First-principles data

- ZrVGe in I4/mmm, #139: r2SCAN meta-GGA formation energy -0.75 eV atom⁻¹
- wendwilsonite (Ca$_2$Mg(AsO$_4$)$_2$·2H$_2$O): r2SCAN meta-GGA distance between the nearest hydrogen and oxygen atoms 0.99 angstrom, distance between the nearest arsenic and oxygen atoms 1.67 angstrom, distance between the nearest magnesium and oxygen atoms 2.05 angstrom, distance between the nearest calcium and oxygen atoms 2.35 angstrom
- BaLaAuS$_3$ in Pnma, #62: r2SCAN+rVV10 V$_{zz}$ at the Ba nucleus 2.30 ×10²¹ V/m², barium electric field gradient (EFG) asymmetry parameter 0.84, Ba NQCC (absolute value) 13.1 MHz, Ba NQR frequency ν$_{NQR}$ (highest line) 7.28 MHz, V$_{zz}$ at the La nucleus 3.87 ×10²¹ V/m², lanthanum electric field gradient (EFG) asymmetry parameter 0.01
- Cs4CrS4 in P42/nmc: r2SCAN with spin–orbit coupling orbital moment per Cr atom (M ∥ c) -0.024 Bohr magnetons, m$_L$(Cr) with spins along the a direction -0.028 Bohr magnetons
- Ag$_2$PdBr$_8$ in C2/m, #12: HSE06 hybrid DFT theoretical minimum vertical gap between the valence and conduction bands 1.46 eV, theoretical band gap with SOC 1.27 eV
- NbPdZn in Cmcm, #63: r2SCAN meta-GGA Pd NQCC (absolute value) 71.0 MHz, Pd NQR frequency ν$_{NQR}$ (highest line) 20.6 MHz, V$_{zz}$ at the Zn nucleus -0.98 ×10²¹ V/m², zinc electric field gradient (EFG) asymmetry parameter 0.86, Zn NQCC (absolute value) 2.88 MHz, Zn NQR frequency ν$_{NQR}$ (highest line) 0.778 MHz
- Pd$_3$TlH in Pm$\bar{3}$m, #221, electrons: HSE06 with spin–orbit coupling S (900 K, doping 1e+18 cm⁻³) 22 μV/K, S (900 K, doping 1e+19 cm⁻³) 22 μV/K, S (900 K, doping 1e+20 cm⁻³) 21 μV/K, S (900 K, doping 1e+21 cm⁻³) 14 μV/K
- RbInUCl6 in P-31c: HSE06 hybrid DFT largest unsigned sphere-projected magnetic moment among uranium sites 1.88 Bohr magnetons
- D022 VPd3 in I4/mmm: PBEsol+DMFT largest persistent d-electron local moment in the paramagnet 1.097 Bohr magnetons, largest instantaneous d-shell magnetic moment 2.222 Bohr magnetons, mass enhancement m*/m 1.853
- α-quartz GeO$_2$ in P3$_1$21, #152, Ge vacancy defect complexed with Ge-site P (v$_\text{Ge}$–P$_\text{Ge}$): PBE0 (remark: P_Ge–v_Ge(-3) may not be converged; P_Ge–v_Ge can rearrange into a lower defect; v_Ge(-4) may not be converged; v_Ge can rearrange into a lower defect) complex binding energy for P$_\text{Ge}^{+}$ + v$_\text{Ge}^{4-}$ → (P$_\text{Ge}$–v$_\text{Ge}$)$^{3-}$ (> 0 is attractive) 2.76 eV
- K2CuTaSe4 in Fddd, electrons: HSE06 with spin–orbit coupling largest ratio of power factor to scattering time at 300 K 11 ×10¹⁰ W/(m K² s), largest ratio of power factor to scattering time at 600 K 16 ×10¹⁰ W/(m K² s), largest ratio of power factor to scattering time at 900 K 18 ×10¹⁰ W/(m K² s)
- GeS$_2$ in P4$_2$/nmc, #137, Ge-site As (As$_\text{Ge}$), at the chemical potential limit most favorable to the defect: r2SCAN+rVV10 with HSE06 band edges formation energy E$_f$ of the defect with charge +1 for a Fermi level at the top of the valence band 0.11 eV, formation energy E$_f$ of the defect with charge 0 for a Fermi level at the top of the valence band 1.21 eV, formation energy E$_f$ of the defect with charge -1 for a Fermi level at the top of the valence band 2.53 eV
- KLaSn$_2$O$_6$ in P4/mmm, #123: vdW-DF-cx formation energy -2.36 eV atom⁻¹
- SrYSn$_6$ in P4/mmm, #123: PBEsol with spin–orbit coupling superconducting gap parameter Δ 0.41 meV, relative spread of SC gap values 23 %, London penetration depth λ$_L$ 44 nm, coherence length ξ 260 nm, electronic heat capacity coefficient renormalised by electron-phonon coupling 15 mJ/(K² mol of formula units), sum of the spin-up and spin-down DOS at the Fermi energy 0.46 per eV per atom
- C8H6N2O2 in P-1: r2SCAN+rVV10 energy separation ΔE to the next valence band 0.05 eV
- P4Se5 in P21: r2SCAN+rVV10 K$_0$ 12 GPa